According to r2SCAN, K2PtSe2 (space group Immm) has a longest distance from K to its first shell of neighbours of 4.268 Å.